Task: estimate the DFT-PBEsol result for a neutral fluorine monovacancy (V_F) (site 3 of 3) in AgRhF5 (space group C2/c) (28-atom simulation cell, with respect to the elemental phases).
Answer: defect formation enthalpy ΔHf 3.09 eV

Q: What does DFT-HSE06 give for a neutral Zn-on-Cd antisite (site 1 of 3) in Cd6ZnS7 (space group I-4m2) (28-atom cell, from the pure elements)?
A: The defect formation enthalpy ΔHf is -0.29 eV.

Task: estimate the DFT-r2SCAN result for a neutral oxygen monovacancy (V_O) in CsNbTeO6 (space group Imma) (oxygen-rich environment).
Answer: defect formation enthalpy ΔHf 2.40 eV

Q: What does DFT-HSE06 give for a neutral sodium monovacancy (V_Na) (site 1 of 2) in NaMoO2 (space group P-1) (32-atom simulation cell, with respect to the elemental phases) (remark: doubtful: it includes the strain energy of another functional's geometry)?
A: The defect formation enthalpy ΔHf is 1.04 eV.

Task: estimate the PET-OMat-S (machine-learned potential) result for a neutral copper monovacancy (V_Cu) (site 2 of 4) in Cu9ZnGa2 (space group P4/mmm) (48-atom simulation cell, with respect to the elemental phases).
Answer: defect formation enthalpy ΔHf 0.67 eV

Q: What does DFT-r2SCAN give for a neutral aluminum monovacancy (V_Al) in Ga2AlN3 (space group Imm2) (aluminum-rich environment)?
A: The defect formation enthalpy ΔHf is 9.39 eV.

Q: What does DFT-r2SCAN give for a neutral titanium monovacancy (V_Ti) in Ti6CN2 (space group P42/mnm) (under Ti-rich conditions, 8j site with fractional coordinates 0.3, 0.3, 0.33)?
A: The defect formation enthalpy ΔHf is 4.24 eV.

Task: estimate the OFR2 result for a neutral niobium monovacancy (V_Nb) in NbMo5Pt2 (space group P-4m2) (32-atom simulation cell, with respect to the elemental phases) (remark: doubtful: it includes the strain energy of another functional's geometry).
Answer: defect formation enthalpy ΔHf 2.96 eV

Task: estimate the DFT-HSE06 result for neutral boron in an interstitial position (B_i) in Ta4CuTe4Se4 (space group I-4m2) (26-atom simulation cell, with respect to the elemental phases) (remark: doubtful: it includes the strain energy of another functional's geometry).
Answer: defect formation enthalpy ΔHf 1.18 eV

Task: estimate the DFT-r2SCAN result for neutral cobalt on the tin site (Co_Sn) (11-fold site) in Co5Ga3Sn2 (space group P21/m) (40-atom simulation cell, with respect to the elemental phases) (remark: doubtful: the cells may be in different spin or electronic states, so their differences needn't come from the stated change).
Answer: defect formation enthalpy ΔHf -0.92 eV

Q: What does PET-MAD-S 1.6 (machine-learned potential) give for neutral zirconium on the zinc site (Zr_Zn) in HfZrMoZn (space group P4mm) (32-atom simulation cell, with respect to the elemental phases)?
A: The defect formation enthalpy ΔHf is 1.34 eV.

Q: What does PET-OMAD-S (machine-learned potential) give for a neutral silicon monovacancy (V_Si) (7-fold site) in Y3GaSi3 (space group Imm2) (35-atom simulation cell, with respect to the elemental phases)?
A: The defect formation enthalpy ΔHf is 1.86 eV.

Task: estimate the DFT-PBEsol result for neutral molybdenum on the hafnium site (Mo_Hf) (site 2 of 2) in Hf2Ta5MoC6 (space group P1) (28-atom simulation cell, with respect to the elemental phases).
Answer: defect formation enthalpy ΔHf 1.81 eV

Q: What does rSCAN give for a neutral Hf vacancy in HfTaC2 (space group R-3m) (28-atom cell, from the pure elements) (remark: doubtful: it includes the strain energy of another functional's geometry)?
A: The defect formation enthalpy ΔHf is 6.28 eV.

Q: What does DFT-r2SCAN give for a neutral oxygen monovacancy (V_O) in La2WO6 (space group Pmn21) (Wyckoff 2a, (x, y, z) = (0, 0.01, 0.54), O-rich chemical potentials)?
A: The defect formation enthalpy ΔHf is 5.12 eV.

Task: estimate the revTPSS result for neutral krypton in an interstitial position (Kr_i) in RbLiPbCl6 (space group P312) (27-atom simulation cell, with respect to the elemental phases) (remark: doubtful: it includes the strain energy of another functional's geometry).
Answer: defect formation enthalpy ΔHf 0.71 eV